DFT results

C9H9Cl2NO (P-1, #2) by r2SCAN+rVV10 => shortest C–H bond length 1.08 angstrom, shortest C–O bond length 1.22 angstrom, shortest C–N bond length 1.37 angstrom, minimum C–C interatomic distance 1.39 angstrom, shortest N–Cl bond length 1.73 angstrom, shortest C–Cl bond length 1.74 angstrom
Nb4NiSi (P4/mcc) by r²SCAN => ħω_p (intraband, unscreened) 2.72 eV, lowest bare plasma energy over all polarisations 2.27 eV, lowest bulk plasmon energy 19.75 eV, fraction of incident sunlight absorbed by an opaque specimen 39 %, T_lum (film thickness 10 nm) 15 %, bandwidth of hyperbolic dispersion 0.00 eV